SrPd6Ga12 (R-3m)
functional: r²SCAN
resistivity × MFP, worst axis: 40.2 ×10⁻¹⁶ Ω m²

tetragonal RhAg3Zn4 (#123)
functional: r²SCAN
resistivity × MFP, worst axis: 14.8 ×10⁻¹⁶ Ω m²